Q: What does RPA on RPBE's orbitals, for r2SCAN+rVV10's lowest face give for La3MgN (space group Pm-3m)?
A: The E_surf (RPA) is 0.88 J m⁻².